Task: estimate the mBEEF result for BiFeNbO₆Sr in R3.
Answer: magnetic moment 0.40 μB/atom